Computed values

formula & symmetry & system & functional & remark & result \\
\hline
Sr₂CrNbO₆ & C2/m, #12 & +2% axial strain in the [010] direction & hybrid DFT (HSE06) & not the ground state & lowest zone-center optical phonon frequency (negative if imaginary) -36.93 cm⁻¹ \\
ordered Ba₀.₂₅Sr₀.₇₅S & P4/mmm, #123 & - & DFT (r2SCAN) & - & a-axis lattice constant 4.355 Å; lattice parameter c 12.29 Å; ρ_calc 3.765 g/cm^3; average nearest-neighbor distance ⟨d_NN⟩ 3.021 Å \\
MgLa₂GeO₆ & R3̄, #148 & biaxially strained by -1% in the (0001) plane & DFT (r2SCAN) & doubtful & m_h* (harmonic average over directions) 1.733 m_e \\
Al₂GeS & I4̄2d, #122 & temperature: 300 & hybrid DFT (HSE06) & - & lattice thermal conductivity along the c axis at 300 K (BTE, HSE06) 16.48 W/mK \\